- MgZn3S2Se2 (Fmm2, orthorhombic): HSE06 unit-cell volume 710.5 Å³, number of atoms in the cell 32
- ZrTi2NbN4 (P2/m): rev-vdW-DF2 unit cell volume 84.04 Å³, number of formula units Z 1, volume per atom 10.51 Å³
- CuInSe2 (P-4m2, tetragonal): r²SCAN unit cell volume 98.16 Å³, number of atoms in the cell 4
- HfPt5 (Cmmm, orthorhombic): MACE-MPA-0 (machine-learned potential) cell volume 194.1 Å³, number of atoms in the cell 12
- HfZrTiIn (Pmmm, orthorhombic): BEEF-vdW volume of the conventional unit cell (Z = 1) 83.53 Å³
- Hf5Mn4Al (P4/mmm, tetragonal): r²SCAN conventional cell volume 168.9 Å³, number of formula units Z 1
- TaV2Ni (Ama2, orthorhombic): r²SCAN unit cell volume (16 atoms) 220.3 Å³, volume per atom 13.77 Å³
- TaW2Mo4 (Cm): PET-OMAD-S (machine-learned potential) unit cell volume 220.0 Å³, number of formula units Z 2, volume per atom 15.72 Å³
- InSn5 (P-1, triclinic): r²SCAN unit cell volume 163.9 Å³, number of atoms in the cell 6
- ZnScGaTiO6 (P2_1/m, monoclinic): r²SCAN unit-cell volume 232.2 Å³, number of atoms in the cell 20
- orthorhombic perovskite BaTiO3: PET-MAD-S 1.6+D3(BJ) (machine-learned potential) volume of the conventional unit cell (10 atoms) 128.3 Å³
- C6F4Br2 (P2_1/c, monoclinic): r2SCAN+D3(BJ)-ATM unit cell volume 385.7 Å³, number of formula units Z 2, volume per atom 16.07 Å³
- Cu3Zr8N12 (R-3m, rhombohedral): GGA-PBEsol cell volume (hexagonal axes, Z = 3) 932.9 Å³
- Bi2Se2IBr (Pm): r2SCAN+D3(BJ) unit cell volume 204.1 Å³, number of atoms in the cell 6, volume per atom 34.02 Å³
- thortveitite-type Lu2Si2O7: LDA unit cell volume (Z = 2) 269.5 Å³
- V2Ni3Pd3 (Fmmm, orthorhombic): GGA-PBEsol cell volume V (32 atoms) 402.6 Å³
- SrSeF6 (C2/m): HSE06 volume of the conventional unit cell (Z = 2) 324.1 Å³
- Sr2Bi2O2S3 (C2/m, monoclinic): MACE-MPA-0 (machine-learned potential) unit cell volume (Z = 2) 425.3 Å³
- HfNi4Sn (F-43m, cubic): GGA-PBEsol unit cell volume 316.8 Å³, number of atoms in the cell 24, volume per atom 13.20 Å³
- Ag7PbP3S12 (P2_1/c, monoclinic): r²SCAN volume of the conventional unit cell (92 atoms) 2013 Å³
- Ba3Zr8N12 (P-3m1, trigonal): r²SCAN unit cell volume 344.1 Å³, number of atoms in the cell 23
- Al2CS (I-42d, tetragonal): PBEsol+D3 volume of the conventional unit cell (16 atoms) 242.9 Å³
- Cd2PbO4 (C2/m, monoclinic): MACE-MPA-0+D3(BJ) (machine-learned potential) unit-cell volume 200.6 Å³, number of atoms in the cell 14
- BiCuO3 (R3c, rhombohedral): r²SCAN conventional cell volume (hexagonal axes) 351.3 Å³, number of formula units Z 6
- KCuF3 (P4/mbm, tetragonal): r²SCAN volume of the unit cell (Z = 2) 132.6 Å³, volume per atom 13.26 Å³
- K2CdSnS4 (C2, monoclinic): r²SCAN unit cell volume 458.7 Å³, number of formula units Z 2
- Mg2AlO2(BO3) (Pbam): r²SCAN volume of the unit cell 321.8 Å³, number of atoms in the cell 36
- Sc2TaS5 (C2/m, monoclinic): r2SCAN+rVV10 volume of the unit cell (16 atoms) 331.0 Å³
- Ni6Ag2CoCu3Sn4 (Cm, monoclinic): GGA-PBEsol cell volume 435.7 Å³, number of atoms in the cell 32
- CoNi3Si8 (P4/mmm, tetragonal): SevenNet-l3i5 (machine-learned potential) conventional cell volume 158.0 Å³, number of atoms in the cell 12
- CuPbAl2S5 (P3m1, trigonal): rev-vdW-DF2 unit cell volume 168.9 Å³, number of atoms in the cell 9, volume per atom 18.77 Å³
- HfNbSiGe (P2_1/m, monoclinic): optB88-vdW unit cell volume 137.8 Å³, number of atoms in the cell 8